DFT results

[r2SCAN+rVV10] C₈H₇ClO [P2₁2₁2₁, #19]: E_form = -0.16 eV per atom